Computed values

When tetragonal InB3P2Sb2 (P-4m2, tetragonal) is calculated with r2SCAN (remark: without LO-TO splitting), the highest phonon wavenumber at q = 0 (without LO–TO splitting) is 638 1/cm.
When Zr2O(AsO4)2 (C2/m) is calculated with Boltzmann equation in the hybrid HSE06, the coherence fraction κ_C/κ_L at 300 K (HSE06, BTE) is 9.31 %, the ratio of largest to smallest principal lattice thermal conductivity at 300 K from the phonon Boltzmann equation at the HSE06 level is 2.11, the LTC in the most thermally resistive direction at 300 K from the phonon Boltzmann equation at the HSE06 level is 3.27 W m⁻¹ K⁻¹, the average fractional linewidth Γ/ω at T = 300 K from the HSE06 phonon BTE is 2.15 % and the orientation-averaged phonon thermal conductivity at 300 K calculated with the HSE06 hybrid functional is 4.99 W m⁻¹ K⁻¹.